Simulation summary

Mg3FeCoO6 (R-3c, #167) | PBE+U | cell volume V (hexagonal axes): 664.0 Å³ | number of atoms in the cell: 66
CsLiHgTe2 (I-4m2) | DFT-r2SCAN | cell volume V: 343.8 Å³ | number of atoms in the cell: 10